Compound & Space group & Theory & Result \\
\hline
Zr₄RuPd & P4/mmm, tetragonal & revTPSS & unit cell volume 114.7 Å³; number of atoms in the cell 6 \\
Hf₃Te₂ & I4/mmm, tetragonal & r2SCAN+D3(BJ) & unit cell volume 246.8 Å³; number of atoms in the cell 10 \\
TaZr2TiN2 & Amm2 & SCAN & cell volume 172.5 Å³; number of atoms in the cell 12 \\
hexagonal OsB & - & DFT-HSE06 & unit cell volume (Z = 1) 20.46 Å³ \\
ScGa₂ & P6/mmm, hexagonal & HSE12s & conventional cell volume 53.16 Å³; number of atoms in the cell 3 \\
Ag₅Ga₃ & Pmm2, orthorhombic & DFT-r2SCAN & cell volume V 136.2 Å³; number of atoms in the cell 8; volume per atom 17.02 Å³ \\
Sn₄SSeTe₂ & R3̄m, rhombohedral & DFT-r2SCAN & unit cell volume (hexagonal axes) 693.7 Å³; number of formula units Z 3 \\
YCuSe2 & P3m1 & DFT-r2SCAN & cell volume V (Z = 1) 92.32 Å³ \\
V₂O₅ & Cc, monoclinic & r2SCAN+U & volume of the unit cell 376.6 Å³; number of formula units Z 4; volume per atom 13.45 Å³ \\
Cs₂AgI₅ & Pmm2, orthorhombic & r2SCAN+rVV10 & unit cell volume 706.2 Å³; number of formula units Z 2 \\
CuHgSeI & Pna21 & r2SCAN+rVV10 & unit cell volume 441.6 Å³; number of atoms in the cell 16; volume per atom 27.60 Å³ \\
Y₂GeSi₂ & Immm, orthorhombic & DFT-r2SCAN & unit-cell volume (10 atoms) 207.4 Å³; volume per atom 20.74 Å³ \\
ScZrSe3 & P-6c2 & DFT-HSE06 & unit cell volume (10 atoms) 241.4 Å³ \\
NbMo2 & P-3m1 & DFT (LDA) & unit cell volume 47.06 Å³; number of atoms in the cell 3 \\
Ag₄Pb₂S₂Te₃Se & P1, triclinic & DFT-HSE06 & cell volume V (12 atoms) 366.3 Å³; volume per atom 30.52 Å³ \\
Ga5AlP2As4 & Pmm2 & DFT-PBEsol & cell volume V (12 atoms) 261.8 Å³; volume per atom 21.82 Å³ \\